DFT results

When WVC2 (space group R3m) is calculated with DFT-r2SCAN, the ΔEf is 0.17 eV/atom.